Calculated properties

We ran r2SCAN on L12 Pd3Pt [Pm-3m] (remark: doubtful: it includes the strain energy of another functional's geometry) and found that its mixing enthalpy (reference states: Pd and Pt, both in space group Fm3̄m) is -25.89 meV per atom.